[r2SCAN+U] NiWSiO6 (space group P2): magnetic moment = 0.00 μB/formula unit
[r²SCAN] Pd2CuAl4 (space group P4/mmm): magnetic moment = 0.00 μB per formula unit
[r²SCAN] NaCl-type lithium bromide: net magnetic moment = 0.00 μB per formula unit
[HSE06] lead ferrotantalate (Pb2FeTaO6) (space group P4/mmm) (remark: not the ground state): net moment = 5.0 μB/formula unit